First-principles data

With r2SCAN+rVV10, we obtain for Ba<sub>2</sub>BiHgO<sub>6</sub> [Fm-3m] an average volume per atom of 15.5 Å³/atom.

Calculations on C<sub>20</sub>H<sub>26</sub>O<sub>16</sub>Zn<sub>2</sub> [P-1] with r2SCAN+rVV10 yield an elastic constant C<sub>44</sub> of 18.7 GPa, an elastic constant C<sub>55</sub> of 4.8 GPa, an elastic constant C<sub>66</sub> of 17.9 GPa, an elastic constant C<sub>14</sub> of 4.0 GPa, an elastic constant C<sub>15</sub> of 1.5 GPa and an elastic constant C<sub>16</sub> of 1.7 GPa.

With r²SCAN, we obtain for Rh2CuV [Fm-3m] (on the lattice of Rh2CuPb) a lowest optical phonon frequency at Γ (imaginary shown as negative) of 77.44 cm^-1.

Calculations on LaCoNi [Imma] with r²SCAN yield a ΔH<sub>f</sub> of -0.10 eV/atom.

With r2SCAN+rVV10, we obtain for Sn<sub>4</sub>SbTeSe<sub>2</sub> [P2/m] a ρλ along the worst axis of 22.6 ×10⁻¹⁶ Ω m².

With r²SCAN, we obtain for La<sub>3</sub>Sn [I4/mmm] a Drude plasma energy ħΩ_p of 3.79 eV, a root-mean-square Fermi velocity of 4.14 ×10⁵ m/s, a product of resistivity and mean free path of 15.3 ×10⁻¹⁶ Ω m², a minimum plasma frequency of 3.41 eV, an ω<sub>p</sub>,max of 3.96 eV and a resistivity scaling figure of merit ρλ for the best axis of 13.7 ×10⁻¹⁶ Ω m².

With N12, we obtain for Be<sub>4</sub>Se<sub>3</sub>O [P-43m] (ε_[110] = -2%, uniaxial) a lowest optical phonon frequency at Γ (imaginary shown as negative) of 149.8 cm^-1, an orientationally averaged electronic relative permittivity ε<sub>r</sub>,∞ of 5.921 and a directionally averaged long-wavelength refractive index of 2.433.

With r2SCAN+rVV10 shifted to the HSE06 gap, we obtain for CsPb(BF4)Br2 [P-4m2] a zero-frequency electronic refractive index of 1.80, an ε<sub>∞</sub> of 3.23, a n at 589 nm of 1.86, an optical anisotropy Δn in the long-wavelength limit of 0.219, a refractive-index anisotropy at 589 nm of 0.274 and a V<sub>d</sub> of 17.

Calculations on BaMn(CO<sub>3</sub>)F<sub>2</sub> [P6<sub>3</sub>/m] with r2SCAN+U yield a largest site-resolved magnetic moment of 4.15 μ_B, a magnetization of 0.00 T and an energy gain of the FM state over the most stable alternative spin configuration of -8 meV per magnetic atom.

Calculations on SrRh<sub>4</sub>Ge<sub>6</sub> [I-42m] with r²SCAN yield an electron occupation of the 4d subshell per rhodium atom of 8.4, an E<sub>F</sub>-referenced center of mass of the occupied Rh 4d partial DOS of -3.34 eV, an electron occupation of the 4s subshell per germanium atom of 1.5, an E<sub>F</sub>-referenced center of mass of the occupied Ge 4s partial DOS of -8.98 eV, an electron occupation of the 4p subshell per germanium atom of 2.6 and an E<sub>F</sub>-referenced center of mass of the occupied Ge 4p partial DOS of -3.57 eV.

Calculations on Ba<sub>4</sub>SiAs<sub>4</sub> [P-43n] with r2SCAN+rVV10 yield a vibrational free energy F<sub>vib</sub> at T = 50 K of 22 meV per atom, a vibrational free energy F<sub>vib</sub> at T = 100 K of 16 meV per atom, a vibrational free energy F<sub>vib</sub> at T = 200 K of -11 meV per atom, a vibrational free energy F<sub>vib</sub> at T = 298 K of -49 meV per atom, a vibrational free energy F<sub>vib</sub> at T = 600 K of -211 meV per atom and a vibrational free energy F<sub>vib</sub> at T = 1000 K of -484 meV per atom.

With r2SCAN+U, we obtain for MnIn2TiO6 [R3] a Weiss temperature of 2.4 K.

Calculations on Cu<sub>2</sub>Al<sub>2</sub>SeS<sub>3</sub> [C2] with r²SCAN yield a highest phonon frequency ω<sub>max</sub> of 483 cm^-1, a frequency of the highest longitudinal optical (LO) mode at the Γ point of 483 cm^-1, a ⟨ω<sub>ph</sub>⟩ of 235 cm^-1, a Θ<sub>D</sub> from the first moment of the phonon DOS of 451 K, a widest phononic band gap of 60 cm^-1 and a zero-point energy (ZPE) of 43.7 meV per atom.

Calculations on Cm AlGa3N4(010) [wurtzite (11-20)] on I4/mmm BaO2(001) with r2SCAN+rVV10 yield a work of separation (WoS) of 1.49 J/m², a closest atomic contact across the interface of 1.89 Å and an interfacial dipole energy of 2.38 eV.

Calculations on cubic Laves phase GdPt<sub>2</sub> with PBEsol yield a plasma frequency of the majority-spin carriers of 2.7 eV, a majority-spin DOS at E<sub>F</sub> of 0.23 per eV per atom, a λ<sub>ep</sub> for majority-spin carriers of 0.41, a spin-resolved λ<sub>tr</sub> for the majority channel of 0.44, a Drude plasma energy ħω_p in the minority-spin channel of 1.6 eV and a minority-spin density of states at the Fermi level of 0.14 per eV per atom.

With PBEsol, we obtain for Pb<sub>2</sub>Sn<sub>2</sub>SeTe<sub>3</sub> [R3m] (biaxial ε<sub>∥</sub> = -1%, (0001) plane) an average volume per atom of 30.7 Å³/atom.